Within r2SCAN+rVV10, Na₃Y₃B₄O₁₂(10-10) (space group P6₃mc, no. 186) is found to have an E_vac − E_VBM of 5.44 eV.